First-principles data

Crystal  Symmetry  System  Theory  Remark  Result
Ta(110) on Ta-ended Ta2N(0001) (ε-Fe2N structure)  -  -  r2SCAN+rVV10  -  interface separation energy 5.89 J m-2; adhesion work (no more than twice the surface energy of the metal) 5.72 J m-2; Young–Dupré contact angle 0 deg; interfacial distance 2.35 Å
RbCuPdSe5  P21/m  electrons  r2SCAN + spin-orbit coupling  The undoped crystal's own electrons and holes change the coefficient by 10 μV/K or more up to 10¹⁸ per cm³ at 900 K, and the second set's often at heavier doping and lower temperature too. Those values hang on the gap, and on giving electrons and holes the same relaxation time. r2SCAN usually makes a gap too narrow. HSE06 gives these bands a gap of 1.75 eV  thermopower S with 1e+18 carriers/cm³ at 600 K -654 uV/K; thermopower S with 1e+19 carriers/cm³ at 600 K -456 uV/K; thermopower S with 1e+20 carriers/cm³ at 600 K -262 uV/K; thermopower S with 1e+21 carriers/cm³ at 600 K -103 uV/K
Zr6AuZn5  Immm  -  r2SCAN  -  DOS(EF) (with SOC) 0.63 per eV per atom
Ba2HfO2S2  I4/mmm  at 300 K  r2SCAN  -  frequency ω at which the normalized cumulative κL reaches 50% 78 cm^-1; frequency ω at which the normalized cumulative κL reaches 90% 271 cm^-1
CaGa2P2O7  R32  -  HSE06  -  calculated minimum direct band gap 4.937 eV
Hf4ZrS9Te  P3m1, trigonal  +3% [11-20] uniaxial strain, lateral dimensions fixed  rVV10  -  wavenumber of the lowest-lying optical phonon at the Brillouin zone centre (negative if imaginary) 11.68 cm^-1
film of PbTiO3(100) (P4mm) on Sr3V2O8(0001) (R-3m)  -  -  r2SCAN+rVV10  -  work of separation per unit area 1.21 J m-2; shortest nearest-neighbour distance across the interface 1.99 Å; interfacial dipole 2.25 eV
Sc2MgHfRh4  R-3m, rhombohedral  -  r2SCAN  -  volume-specific absorption cross-section σ_abs/V of a small sphere in H₂O (400–700 nm) 20 μm²/μm³; volume-specific absorption cross-section σ_abs/V of a small sphere in H₂O (700–1350 nm) 5.4 μm²/μm³
KBiS2(10-14) (R-3m) on a BaSnO3(110) (Pm-3m) substrate  -  -  r2SCAN+rVV10 with HSE06 band edges  -  VBO (film relative to the substrate) 2.20 eV; CBO (film relative to the substrate) 1.30 eV
Ag3InSn2  Cmcm, orthorhombic  119Sn nuclear gamma resonance (NGR) spectrum  r2SCAN  -  Sn Mössbauer shift δ (w.r.t. CaSnO3 or SnO2) 2.42 mm/s; quadrupole splitting (QS) at the Sn site 0.97 mm/s; electric field gradient Vzz at Sn -10.9 ×10²¹ V/m²; EFG asymmetry parameter η at the Sn site 0.67
NaCuSe  P4/nmm, tetragonal  hole transport  HSE06 + spin-orbit coupling  -  thermopower S with 1e+18 carriers/cm³ at 600 K 648 uV/K; thermopower S with 1e+19 carriers/cm³ at 600 K 451 uV/K; thermopower S with 1e+20 carriers/cm³ at 600 K 268 uV/K; thermopower S with 1e+21 carriers/cm³ at 600 K 118 uV/K
Ni3P2  C2/m, monoclinic  -  r2SCAN  -  crystal density 6.76 g cm⁻³; decomposition energy (negative if stable) 73 meV per atom; cohesive energy per atom 4.59 eV/atom; D(EF) 0.44 per eV per atom